MnFe₃Te₄ (Cm, monoclinic) | r2SCAN+U and HSE06 | max. polar LO freq. 222 cm^-1
CaBi₂B₄O₁₀ (P1̄, triclinic) | r²SCAN | max. polar LO freq. 1497 cm^-1
Ba₃Ta₂VO₉ (P3̄m1, trigonal) | r2SCAN+U and HSE06 | max. polar LO freq. 796 cm^-1
SrNi₂O₄ (P2₁/m, monoclinic) | r2SCAN+U and HSE06 | max. polar LO freq. 682 cm^-1
Bi₄SnTe₇ (P3̄m1, trigonal) | r2SCAN and r2SCAN+rVV10 | max. polar LO freq. 143 cm^-1
Li₂TaNbO₆ (P4mm, tetragonal) | r²SCAN | max. polar LO freq. 938 cm^-1
Na₂ZrGe₂O₇ (P1̄, triclinic) | r²SCAN | max. polar LO freq. 957 cm^-1
In₂IrO₆ (Pnnm, orthorhombic) | r2SCAN and HSE06 | max. polar LO freq. 749 cm^-1
Ag₄(SO₄)Te (P2₁3, cubic) | r²SCAN | max. polar LO freq. 1139 cm^-1
Zn₂TeS (Cm, monoclinic) | r²SCAN | max. polar LO freq. 321 cm^-1
Sr4FeRuO8 (Cmmm) | r2SCAN+U and HSE06 | max. polar LO freq. 756 cm^-1
LuRhO₃ perovskite | r²SCAN | max. polar LO freq. 670 cm^-1
CaMn₂SnO₆ (R3, rhombohedral) | r2SCAN+U and HSE06 | max. polar LO freq. 629 cm^-1
Na₄WO₅ (P1̄, triclinic) | r²SCAN | max. polar LO freq. 796 cm^-1
β-tin(II) tetraborate | r²SCAN | max. polar LO freq. 1335 cm^-1
BaF4 (P21/m) | r²SCAN | max. polar LO freq. 566 cm^-1
Co4Ta2O9 (P-3c1) | r2SCAN+U and HSE06 | max. polar LO freq. 783 cm^-1
Ba₃Y₂O₆ (I4/mmm, tetragonal) | r²SCAN | max. polar LO freq. 647 cm^-1
Ca2CrRuO6 (C2/m) | r2SCAN+U and HSE06 | max. polar LO freq. 794 cm^-1
MnGe(SO₄)₃ (R3c, rhombohedral) | r2SCAN+U and HSE06 | max. polar LO freq. 1324 cm^-1
LaCrWO₆ (P3̄1c, trigonal) | r2SCAN+U and HSE06 | max. polar LO freq. 743 cm^-1
Sr₃Mg₂Cu₂As₄ (P3̄m1, trigonal) | r²SCAN | max. polar LO freq. 302 cm^-1
Sr₂GeS₈O₂₈ (P2₁/c, monoclinic) | r²SCAN | max. polar LO freq. 1439 cm^-1
Ba₆Y₂PtRu₃O₁₈ (P3m1, trigonal) | r2SCAN and HSE06 | max. polar LO freq. 800 cm^-1